Calculated properties

InSiSe$_{3}$ (R$\bar{3}$); HSE; calculated band gap: 1.67 eV
chalcopyrite CuGaS2 (I-42d), Te substituting for S, 1 in 16; HSE (remark: doubtful: it includes the strain energy of another functional's geometry); substitution energy: 1.09 eV
C6H4CdN6O8Pb2 (C2/c); r2SCAN+rVV10; mean Bader charge (Pb): 1.47 e; mean Bader charge (Cd): 1.34 e; mean Bader charge (C): 1.93 e; mean Bader charge (O): -1.27 e; mean Bader charge (N): -1.33 e; mean Bader charge (H): 0.58 e
NbSn (P6$_{3}$/mmc); r²SCAN; magnetic moment: 0.00 μB per atom
Sc$_{3}$CoIn$_{3}$Sn$_{2}$ (P$\bar{6}$2m); r²SCAN; elastic constant (C11): 129 GPa; elastic constant (C12): 56.3 GPa; elastic constant (C13): 43.4 GPa; elastic constant (C33): 128 GPa; elastic constant (C44): 52.2 GPa
LuV$_{2}$O$_{6}$ (P$\bar{1}$), (001)-oriented surface, O-terminated, with O and V beneath; r2SCAN+U; outer atoms move out from slab middle (O): -1.20 Å
TcNi$_{2}$B$_{2}$ (Pmmn), (001)-oriented surface, spin-unpolarized; r²SCAN; surface energy: 2.34 J/m²
Fr$_{2}$NiCl$_{5}$ (P4/mmm); HSE; calculated least direct gap: 1.79 eV; calculated band gap with spin-orbit coupling: 1.71 eV
Ca3Rh8B6 (Fmmm); r²SCAN; plasma energy (a): 3.6 eV; plasma energy (b): 3.2 eV; plasma energy (c): 3.3 eV
Na$_{2}$PuSbSe$_{4}$ (P2/m); r2SCAN+rVV10 shifted to the HSE06 gap; calculated onset above band gap: 0.58 eV; onset of direct absorption at 10 per μm: 2.96 eV; direct absorption at 589 nm: 8.1 per μm; efficiency of an ideal solar cell 0.5 μm thick by direct absorption: 16.8 %
ScTiRu$_{6}$B (P4/nmm); SevenNet-0 (machine-learned potential); formation energy: -0.36 eV per atom
Mg$_{2}$Ga$_{6}$Al (Amm2); r²SCAN; formation energy: 0.04 eV per atom